Computed values

GaLa₃Si (No. 11) | DFT-r2SCAN | absorption cross section per unit volume of a small sphere in water from 400 to 700 nm: 17 μm²/μm³ | absorption cross section per unit volume of a small sphere in water from 700 to 1350 nm: 4.9 μm²/μm³
Cu₄Mg₇Ca₃ (No. 12) | DFT-r2SCAN | g(E_F): 0.48 per eV per atom
LiFrSO₄ (No. 62) | DFT-r2SCAN | average atomic basin volume of francium from Bader analysis: 39.9 Å³ | average atomic basin volume of lithium from Bader analysis: 3.0 Å³ | average atomic basin volume of sulfur from Bader analysis: 3.4 Å³ | average atomic basin volume of oxygen from Bader analysis: 17.1 Å³
In2Ga4PAs5 (Pmm2), -1.2% uniaxial strain along [001] | DFT-HSE06 (remark: without LO-TO splitting) | highest phonon wavenumber at q = 0 (without LO–TO splitting): 363 cm^-1
Mn₂SrCs₃Cl₉ (No. 164) | DFT-HSE06 | largest sphere-integrated Mn moment magnitude: 4.48 μB
(001)-oriented InSc₂Ca₂O₂ surface (No. 139) | DFT-r2SCAN | surface energy σ: 0.6 J/m²
(101̄1)-oriented InCu surface (No. 191), a half-occupied layer of Cu termination above In | DFT-r2SCAN | outward shift δz of outer Cu atoms with respect to mid-slab: -0.43 angstrom
Be₂Ge₂AsP₃ (No. 5) | DFT-r2SCAN | α_V/3 at 300 K: 5.4 10⁻⁶/K | mean CLTE, 300 K to 1000 K: 6.9 10⁻⁶/K | full-QHA average linear expansion coefficient α at 300 K: 5.5 10⁻⁶/K | average Gruneisen parameter at 300 K: 0.75 | thermal pressure coefficient at 300 K: 1.4 MPa/K | volumetric expansion from zero-point vibrations relative to the static lattice: 0.70 % of volume
InAgBaSe₃ (No. 11) | HSE06 with spin–orbit coupling | relaxation-time-normalized electrical conductivity of the undoped crystal along its most conductive axis at 900 K: 0.0024 ×10¹⁸ per Ω m s | second-highest principal conductivity over scattering time at 900 K without doping: 0.0014 ×10¹⁸ per Ω m s | lowest principal conductivity over scattering time at 900 K without doping: 0.0010 ×10¹⁸ per Ω m s
GaP (F-43m), In migration by the vacancy mechanism, zinc-blende, on Ga's site, paired with a vacancy of Ga, charge -3 | DFT-HSE06 (remark: The r2SCAN search in 216 sites also met a path whose top is at only about 2.1 eV) | E_mig for 3D diffusion: 2.32 eV | maximum E_saddle among steps that move the dopant: 1.70 eV
Bi₂Ba₅AsO (No. 36) | r²SCAN+rVV10 | calculated E_gap with SO coupling: 0.00 eV
ScLaH₂I₄ (No. 12) | HSE03 | calculated energy gap: 2.8 eV
C₁₇H₁₈OS₂ (No. 45) | r²SCAN+rVV10 | m*_h,∥c: 3.4 m_0 | effective hole mass parallel to a: 18 m_0 | m_h* along b: 38 m_0
GaOF (No. 59) | r²SCAN+rVV10 | modulus of rigidity: 55.7 GPa | Young's modulus (Y): 136 GPa | Poisson ratio (ν): 0.22 | crystal density: 5.46 g/cc | bulk modulus of elasticity: 55.5 GPa | universal elastic anisotropy index: 3.2
V₃LaBa₂O₁₁ (No. 14) | DFT-r2SCAN | calculated minimum direct band gap: 3.93 eV
RuNiTi₂Sb₂ (No. 122) | HSE06 with spin–orbit coupling | a-axis Seebeck coefficient α_a (undoped, T = 600 K): -91 μV K⁻¹ | a-axis Seebeck coefficient α_a (undoped, T = 900 K): -66 μV K⁻¹ | intrinsic Seebeck coefficient along the c axis at 600 K: 268 μV K⁻¹ | intrinsic Seebeck coefficient along the c axis at 900 K: 227 μV K⁻¹
ScRbSe₂ (No. 194) | r²SCAN+rVV10 | convex hull distance ΔE_hull: 0.0 meV atom⁻¹ | cohesive energy per atom: 4.48 eV per atom | crystal density: 4.42 g/cc
V₃SiN (No. 63) | DFT-r2SCAN | unscreened intraband plasma energy: 3.18 eV | minimum unscreened ħω_p over polarizations: 2.96 eV | lowest plasmon energy ħω_pl: 19.55 eV | Q_LSP (−ε′/ε″) at 633 nm: 0.26 | solar-weighted absorptance of an optically thick sample: 39 % | luminous transmittance T_lum for a 10 nm thin film: 21 %
Al₂Be₃Sr₂B₂O₁₁ (No. 119), without spin polarization | DFT-r2SCAN | heat of formation: -2.9 eV per atom
SrMnC₂O₆ (No. 167) | a learned potential, harmonic, on a structure that the potential relaxed and DFT didn't | lowest Γ-point optical phonon frequency from a machine-learned potential (negative if imaginary): 54 cm^-1 | maximum phonon frequency at Γ from a machine-learned interatomic potential (no NAC): 1452 cm^-1 | lowest phonon frequency at cell-doubling wavevectors from a machine-learning potential (negative if imaginary): -20 cm^-1 | most negative phonon frequency (MLIP, 0 if no imaginary modes): -20 cm^-1 | MLIP maximum phonon frequency: 1553 cm^-1
Zr₂PdSe₆ (No. 12) | r²SCAN+rVV10 | real part of the dielectric function at 633 nm: 8.3 | imaginary part of the dielectric function at 633 nm: 8.8
NbGaCa₂O₆ (No. 12) | DFT-r2SCAN | average net Bader charge per Ca atom: 1.61 e | average net Bader charge per Ga atom: 2.04 e | average net Bader charge per Nb atom: 2.85 e | average net Bader charge per O atom: -1.35 e
C₉H₁₂ClN (No. 2) | DFT-HSE06 | calculated minimum direct band gap: 3.95 eV | calculated E_gap with SO coupling: 3.90 eV
TlNaCl₄ (No. 88) | r²SCAN+rVV10 | average atomic basin volume of sodium from Bader analysis: 9.7 Å³ | average atomic basin volume of thallium from Bader analysis: 19.7 Å³ | average atomic basin volume of chlorine from Bader analysis: 31.2 Å³